First-principles data

At the PBEsol+D3(BJ) level, ZnIn2SiN4 (I-42m) shows a volume of 12.4 Å³/atom.
At the r2SCAN level, chromium rhodium nitride (Cr₃RhN) (Pm3̄m) shows a volume of 12.1 Å³/atom.
At the r2SCAN level, zirconium titanium cobalt germanide (Zr₃TiCo₄Ge₄) (Cm) shows a volume of 15.2 Å³/atom.
According to r2SCAN, lanthanum indium telluride (LaInTe₂) (R3m) has a volume of 38.2 Å³/atom.